Computed values

CaGa2WTe6 (#1) by r2SCAN meta-GGA -> volume of the conventional unit cell (40 atoms) 1308 Å³
ScBiO4 (#82) by DFT (PBEsol) -> volume of the conventional unit cell (Z = 2) 320.1 Å³
ordered ZnS0.5Se0.5 (#156) by PET-OMat-S+D3(BJ) (machine-learned potential) -> volume of the conventional unit cell (4 atoms) 84.20 Å³
ordered Hg0.5Zn0.5Te (#156) by Stillinger-Weber (force field) -> volume of the conventional unit cell 123.5 Å³, number of atoms in the cell 4
Ni3PdInBi (#187) by PET-OMat-S (machine-learned potential) -> volume of the conventional unit cell (Z = 1) 95.76 Å³
Na4CuF6 (#2) by r2SCAN meta-GGA -> volume of the conventional unit cell 143.7 Å³, number of atoms in the cell 11, volume per atom 13.06 Å³
Pb6C5Ge (R3) by PET-MAD-S 1.6 (machine-learned potential) -> volume of the conventional unit cell (hexagonal axes, Z = 3) 752.0 Å³, volume per atom 20.89 Å³
Fe6IrRh2Au3 (#12) by HSE06 hybrid DFT -> volume of the conventional unit cell (Z = 2) 347.9 Å³